We ran r²SCAN on Y2Ni4Ga3Al [P-4m2] and found that its calculated band gap is 0.0 eV.